Computed values

formula & space group & case & theory & remark & result \\
\hline
CoB & Pnma & electrons & r2SCAN + spin-orbit coupling & The undoped crystal's own electrons and holes change the coefficient by 10 μV/K or more up to 10²⁰ per cm³ at 300 K, up to 10²¹ at 600 K and up to 10²¹ at 900 K, and the second set's often at heavier doping and lower temperature too. Those values, of which some even have their sign reversed, hang on the overlap, and on giving electrons and holes the same relaxation time. r2SCAN can close a real gap. HSE06 gives these bands a gap of 0.11 eV & thermoelectric power (TEP) at 600 K with doping of 1e+18 per cubic centimetre -9 μV K⁻¹; thermoelectric power (TEP) at 600 K with doping of 1e+19 per cubic centimetre -10 μV K⁻¹; thermoelectric power (TEP) at 600 K with doping of 1e+20 per cubic centimetre -20 μV K⁻¹; thermoelectric power (TEP) at 600 K with doping of 1e+21 per cubic centimetre -89 μV K⁻¹ \\
Zn2CuBaF8 & P-1 & - & r2SCAN meta-GGA & - & magnetic moment per atom 0.08 μB/atom \\
CdH4P2O4 & C2/c & - & r2SCAN+rVV10 and r2SCAN & - & frequency of the strongest IR mode 1172 cm-1; intensity of the strongest IR band 1314 km/mol; summed IR intensity ΣI_IR 4156 km/mol; ω_LO,max 2432 cm-1 \\
La4Ga6IF & R3m & - & r2SCAN+rVV10 & - & volume 24.8 A^3/atom \\